Calculated properties

With r2SCAN meta-GGA, we obtain for NiRuP [F-43m] an energy above hull of 0.0 meV/atom, a cohesive energy of 5.37 eV/atom, a states at Fermi level of 0.42 per eV per atom, an unenhanced Sommerfeld coefficient of 2.94 mJ/(mol K²) and a density of 8.29 g/cm³. With PET-OMat, harmonic, at constant volume, on a structure that the potential relaxed and DFT didn't, we obtain for Mg2WFe [P4/nmm] a harmonic heat capacity at 298 K by a learned potential of 94.4 J/(mol K). Calculations on Mo2C [P-31m] with r2SCAN meta-GGA yield a heat capacity at constant pressure at 300 K of 61.5 J/(mol K), a specific heat at 300 K of 0.301 J/(g K) and an electrons part of heat capacity of 1.2 J/(mol K). In the lab, Mo2C (phase not stated) shows a heat capacity of 60.21 J/(mol K) (298.15 K). With harmonic phonons (r2SCAN+U, with PBEsol+U's Born charges), we obtain for Li2CrVO4 [P2/m] a ratio of the lowest phonon gap's upper edge to its lower (1 if there is no gap) by r2SCAN+U of 1, a zero-point energy by r2SCAN+U of 71.7 meV per atom, a vibrational entropy at 298 K by r2SCAN+U of 120.0 J/(mol K) and a harmonic heat capacity at 298 K by r2SCAN+U of 148.8 J/(mol K). With PBEsol+DMFT, we obtain for the YCo2Zn(11-20) surface [R3m] (4.0 Å thick layer) an electronic heat capacity coefficient γ of 35.832 mJ/(mol K²). Calculations on LaPaPt2Ge2 [P-3m1] with r2SCAN meta-GGA yield an energy above hull of 0.0 meV/atom, a cohesive energy of 6.00 eV/atom, a states at Fermi level of 0.35 per eV per atom, an unenhanced Sommerfeld coefficient of 4.92 mJ/(mol K²), a density of 11.58 g/cm³ and a formation energy with spin-orbit coupling of -1.106 eV/atom. Calculations on Sc4NbP5 [Immm] with PBEsol+DMFT yield an electronic heat capacity coefficient γ of 6.68 mJ/(mol K²). Calculations on TaNi2B4 [Immm] with r2SCAN meta-GGA yield an energy above hull of 39 meV/atom, a cohesive energy of 6.45 eV/atom, a states at Fermi level of 0.38 per eV per atom, an unenhanced Sommerfeld coefficient of 6.23 mJ/(mol K²), a density of 9.45 g/cm³ and a formation energy with spin-orbit coupling of -0.444 eV/atom. Calculations on half-Heusler TiIrSb with r2SCAN meta-GGA yield a vibrational entropy (50 K) of 7.8 J/(mol K), a vibrational entropy (100 K) of 28.8 J/(mol K), a vibrational entropy (200 K) of 67.2 J/(mol K), a vibrational entropy (298 K) of 93.9 J/(mol K), a vibrational entropy (600 K) of 144.3 J/(mol K) and a vibrational entropy (1000 K) of 182.1 J/(mol K). With r2SCAN, harmonic, at constant volume, we obtain for NaBa2N [R3m] a harmonic heat capacity at 298 K by r2SCAN of 96.4 J/(mol K). Calculations on FeCo2Ni2 [R3m] (+1.5% equibiaxial strain in (0001)) with PBEsol+DMFT yield an electronic heat capacity coefficient γ of 80.60 mJ/(mol K²). With r2SCAN+rVV10, we obtain for La5Si2Te2 [Cmce] an energy above hull of 29 meV/atom, a cohesive energy of 5.20 eV/atom, a states at Fermi level of 0.51 per eV per atom, an unenhanced Sommerfeld coefficient of 10.89 mJ/(mol K²), a density of 6.21 g/cm³ and a formation energy with spin-orbit coupling of -1.223 eV/atom.